Computed values

1. orthorhombic Pt-In-Sn compound Pt2InSn (No. 59): r2SCAN meta-GGA magnetic moment 0.00 μB per formula unit
2. LaYAg2 (P4/mmm): r2SCAN meta-GGA (remark: the magnetic order is undecided) magnetic moment 0.11 μB/formula unit
3. Zn4Sn2SeS3Cl8 (P2/c): r2SCAN meta-GGA total magnetic moment 0.00 μB per formula unit
4. CuMgCrTe3 (P-6c2): r2SCAN+rVV10 magnetic moment per formula unit 0.00 μB
5. rhombohedral lithium hexafluoroaurate (No. 148): r2SCAN+rVV10 total magnetic moment 0.00 μB per formula unit
6. tetragonal magnesium nickel oxide (Mg7NiO8) (No. 123): r2SCAN+U magnetic moment 0.00 μB/formula unit
7. Ta4Ni5Si3 (Amm2): DFT (PBE) total spin moment per formula unit 0.42 μB
8. trigonal cobalt gallium selenide (Co2Ga2Se5) (No. 164): rVV10+SOC (remark: another spin order may be lower) magnetic moment 2.00 μB/formula unit
9. rhombohedral lanthanum gallium iron oxide (La2GaFeO6) (No. 148): LDA+U (remark: not the ground state) magnetic moment 5.0 μB/formula unit
10. monoclinic Sb4BO6(BO3) (No. 4): HSE06 hybrid DFT net magnetic moment 0.00 μB per formula unit
11. AgBiSe2 (Fd-3m): r2SCAN+rVV10 magnetic moment 0.00 μB/formula unit
12. rhombohedral Cs2ScTe3O12 (No. 166): r2SCAN meta-GGA total spin moment 1.00 μB/formula unit
13. orthorhombic titanium gallium silicide (Ti2GaSi) (No. 38): r2SCAN meta-GGA magnetic moment 0.00 μB/formula unit
14. tetragonal Cs2MnF2Cl4 (No. 139): DFT (PBEsol) (remark: other calculations of this phase find no net moment) total spin moment per formula unit 3.00 μB
15. cubic Ru-Rh compound Ru5Rh3 (No. 229): HSE06 hybrid DFT (remark: another spin order may be lower) magnetic moment per formula unit 15.75 μB
16. orthorhombic Fe-Pt-Ni compound Fe4Pt3Ni (No. 47): DFT-LDA (remark: another spin order may be lower) total magnetic moment per formula unit 12.44 μB